BiCrAsO6 in C2 was studied in r2SCAN+U, where its electron effective mass equals 5.90 m₀.
Ag2MgSiTe4 in I-42m was studied in strained cells' stresses (r2SCAN+rVV10), where its longitudinal modulus C_L as entered in AMSET equals 64 GPa.